DFT results

Task: estimate the GGA-PBEsol result for GaAu2BaGe (I-4m2, tetragonal).
Answer: cell volume V (10 atoms) 224.5 Å³

Task: estimate the GGA-PBEsol result for AlInSc4N6 (Cm, monoclinic).
Answer: cell volume V 263.6 Å³ and number of atoms in the cell 24

Q: What does SCAN+rVV10 give for BAlAs2 (Pmm2, orthorhombic)?
A: The cell volume V is 213.9 Å³ and the number of formula units Z is 3.

Q: What does GGA-PBEsol give for post-aragonite CaCO3 (Pmmn)?
A: The cell volume V (Z = 2) is 104.2 Å³.

Q: What does rev-vdW-DF2 give for defect chalcopyrite cadmium thioaluminate?
A: The cell volume V (Z = 2) is 314.4 Å³ and the volume per atom is 22.46 Å³.

Q: What does PET-MAD-S 1.6 (machine-learned potential) give for C15 LaMg2 (Fd-3m)?
A: The cell volume V is 671.9 Å³ and the number of formula units Z is 8.

Task: estimate the r²SCAN result for NiCoSb4 (P2/m, monoclinic).
Answer: cell volume V 124.1 Å³, number of formula units Z 1 and volume per atom 20.68 Å³

Task: estimate the GGA-PBEsol result for Y2GaAg (Fm-3m).
Answer: cell volume V (Z = 4) 363.2 Å³ and volume per atom 22.70 Å³

Q: What does r2SCAN+rVV10 give for TiMn2Te6 (C2/m, monoclinic)?
A: The cell volume V (Z = 2) is 494.3 Å³.

Task: estimate the EAM (force field) result for Ni5Fe (Cmmm, orthorhombic).
Answer: cell volume V (12 atoms) 132.2 Å³

Task: estimate the rev-vdW-DF2 result for Ge2NBr (Pmn21, orthorhombic).
Answer: cell volume V 154.5 Å³ and number of atoms in the cell 8

Q: What does PET-OMat-S (machine-learned potential) give for GaInNAs (R3m, rhombohedral)?
A: The cell volume V (hexagonal axes, Z = 3) is 233.8 Å³.

Q: What does MACE-MPA-0+D3(BJ) (machine-learned potential) give for Ba2ScTaO6 (Pmm2)?
A: The cell volume V (Z = 1) is 142.6 Å³.

Q: What does r²SCAN give for Ni2Ga2Al (P-3m1)?
A: The cell volume V is 67.51 Å³ and the number of atoms in the cell is 5.

Q: What does PET-MAD-S 1.6 (machine-learned potential) give for Sc2InN3 (I4/mmm, tetragonal)?
A: The cell volume V is 141.1 Å³ and the number of formula units Z is 2.

Task: estimate the r2SCAN+D3(BJ) result for 4Hc-tantalum diselenide (P63mc, hexagonal).
Answer: cell volume V (12 atoms) 264.7 Å³